Calculated properties

Crystal  Symmetry  Theory  Remark  Result
GaCsTeS  No. 9  r2SCAN meta-GGA  -  volume of the unit cell (16 atoms) 597.8 Å³
Hg2Zn3S3Se2  R3m  HISS+SOC  -  unit-cell volume (hexagonal axes, 30 atoms) 687.9 Å³
SnHfCa3O7  No. 107  r2SCAN meta-GGA  -  unit cell volume (Z = 2) 327.1 Å³
Sn2Au  No. 58  rev-vdW-DF2  -  unit cell volume 154.0 Å³; number of atoms in the cell 6; volume per atom 25.66 Å³
lead(II) sulfate  No. 121  r²SCANh  -  conventional cell volume 176.4 Å³; number of atoms in the cell 12
MoCuAl4  P4/mmm  EAM (force field)  doubtful: it relaxed to a cell whose proportions differ from the given one's by over 8%  conventional cell volume (Z = 1) 114.1 Å³
delta′-niobium nitride  No. 194  PET-OMat-S (machine-learned potential)  -  unit cell volume 43.73 Å³; number of atoms in the cell 4
CoLa4Ge  No. 15  r2SCAN meta-GGA  -  cell volume V 708.0 Å³; number of atoms in the cell 24
SnGeSi12  No. 160  AM05  -  cell volume (hexagonal axes) 899.1 Å³; number of atoms in the cell 42
Tl3SO3F3  No. 146  r2SCAN meta-GGA  -  conventional cell volume (hexagonal axes) 669.5 Å³; number of atoms in the cell 30
Cr(NH2)2  C2/c  r²SCAN+rVV10  -  unit-cell volume 231.8 Å³; number of formula units Z 4
GeIBr2  No. 12  rVV10  -  conventional cell volume (16 atoms) 592.8 Å³